DFT results

F6 Na1 Rb2 Zn1 in Fm-3m by MS0 => unit cell volume 605.6 Å³, number of formula units Z 4
Fr2MgF4 in I4/mmm by DFT (r2SCAN) => conventional cell volume (Z = 2) 273.6 Å³
Hf1 Ni3 Sn3 Ti2 in Imm2 by DFT-PBE => unit cell volume (Z = 2) 325.5 Å³, volume per atom 18.08 Å³
Ag2YBiS4 in R-3m by DFT-PBE => cell volume V (hexagonal axes) 529.2 Å³, number of atoms in the cell 24
Mg2Zn3S5 in C2 by MACE-MPA-0+D3(BJ) (machine-learned potential) => volume of the conventional unit cell 411.8 Å³, number of formula units Z 2
MoV2TaC4 in R3m by SOGGA11 => unit cell volume (hexagonal axes, 24 atoms) 243.0 Å³
Cd1 Cl2 O2 Pb2 in C2/m by r2SCAN+rVV10 => conventional cell volume (14 atoms) 299.3 Å³
SnSb in P6/mmm by SCAN => unit-cell volume (Z = 1) 55.70 Å³
Hf4SnC2Te in P-6m2 by DFT (r2SCAN) => unit cell volume (8 atoms) 139.8 Å³
Ge2 S5 Sb1 Sc1 in P3m1 by rVV10 => unit-cell volume 199.8 Å³, number of atoms in the cell 9, volume per atom 22.20 Å³
Ce1 In4 La3 Pt16 in P-43m by MACE-MPA-0 (machine-learned potential) => unit cell volume 461.7 Å³, number of formula units Z 1
Mg3Y4Ag in P4/mmm by DFT-PBEsol => unit cell volume (Z = 1) 203.8 Å³
BeHg2Te2Se in Cm by DFT (r2SCAN) => volume of the unit cell 697.1 Å³, number of formula units Z 4
C1 Si3 Sn2 in Imm2 by hybrid DFT (HSE06) => unit cell volume (12 atoms) 245.9 Å³
Ba1 Mo1 Nb2 O6 in Cmcm by DFT (r2SCAN) => cell volume V (Z = 4) 582.4 Å³
Ag1 Ga1 Zr4 in I422 by MACE-MPA-0 (machine-learned potential) => volume of the conventional unit cell (Z = 2) 254.9 Å³